Formula & Space group & Theory & Result \\
\hline
Y$_6$C$_2$NO$_3$ & C2/m & LDA & cell volume 338.3 Å³; number of formula units Z 2 \\
Zr3Ti6CN2 & C2/m & AM05 & cell volume 360.4 Å³; number of atoms in the cell 24; volume per atom 15.02 Å³ \\
Sn$_6$S$_2$SeTe$_3$ & Pmmm & PBEsol & cell volume (12 atoms) 337.2 Å³; volume per atom 28.10 Å³ \\
RbPd$_2$As$_2$ & Cmcm & r2SCAN+rVV10 & cell volume 486.8 Å³; number of formula units Z 4 \\
BaSWO6 & P3 & r2SCAN & cell volume (Z = 1) 140.9 Å³ \\
Z-phase TaCrN & - & MACE-MPA-0 (machine-learned potential) & cell volume 66.95 Å³; number of atoms in the cell 6 \\
MnSb$_2$O$_4$ & P4$_2$/mbc & r2SCAN+U & cell volume (Z = 4) 461.4 Å³ \\
Rb$_2$TaNiSe$_4$ & Fddd & r2SCAN+rVV10 & cell volume 1908 Å³; number of formula units Z 8; volume per atom 29.81 Å³ \\
Li2MgZrO4 & I-4m2 & r2SCAN & cell volume 158.6 Å³; number of formula units Z 2 \\
IrAgNi$_2$Al$_4$ & I4mm & PBEsol & cell volume 212.2 Å³; number of formula units Z 2 \\
Nb$_2$GaC & R3m & r2SCAN & cell volume (hexagonal axes) 172.9 Å³; number of atoms in the cell 12 \\
BaSrHfSnO6 & F-43m & r2SCAN & cell volume (40 atoms) 559.8 Å³ \\
Hf2Ti2P5 & C2/m & rVV10 & cell volume (18 atoms) 335.0 Å³ \\
PbCdSTe & I$\bar{4}$m2 & r2SCAN & cell volume 444.9 Å³; number of atoms in the cell 16 \\
BaMg$_3$Sb$_3$ & P6$_3$/mmc & r2SCAN & cell volume 465.9 Å³; number of atoms in the cell 14; volume per atom 33.28 Å³ \\
CdAl$_2$GeAs$_4$ & I$\bar{4}$2m & r2SCAN+rVV10 & cell volume (16 atoms) 379.4 Å³ \\